Calculated properties

W3Mo (Immm, orthorhombic) was studied in PBEsol + SOC, where its resistivity ρa at T = 300 K equals 5.8 uOhm cm, its ρ (I ∥ b) at 300 K equals 5.9 uOhm cm and its resistivity ρc at T = 300 K equals 5.9 uOhm cm.
eta-Mn3N2 was studied in GGA-PBEsol, where its resistivity ρa at T = 300 K equals 46 uOhm cm and its resistivity ρc at T = 300 K equals 220 uOhm cm.
CaPtSi3 (I4mm, tetragonal) was studied in PBEsol + SOC, where its resistivity ρa at T = 300 K equals 22 uOhm cm and its resistivity ρc at T = 300 K equals 27 uOhm cm.
Within r²SCAN, ScTe2 (Immm, orthorhombic) is found to have a resistivity ρa at T = 300 K of 100 uOhm cm, a ρ (I ∥ b) at 300 K of 16 uOhm cm and a resistivity ρc at T = 300 K of 550 uOhm cm.
Within GGA-PBEsol, Fe5B2P (I4/mcm) is found to have a resistivity ρa at T = 300 K of 51 uOhm cm and a resistivity ρc at T = 300 K of 95 uOhm cm.
Within PBEsol + SOC, BaPtIn2 (Cmcm, orthorhombic) is found to have a resistivity ρa at T = 300 K of 30 uOhm cm, a ρ (I ∥ b) at 300 K of 32 uOhm cm and a resistivity ρc at T = 300 K of 28 uOhm cm.
Y2Rh3Ga (R-3m) was studied in r²SCAN, where its resistivity ρa at T = 300 K equals 35 uOhm cm and its resistivity ρc at T = 300 K equals 16 uOhm cm.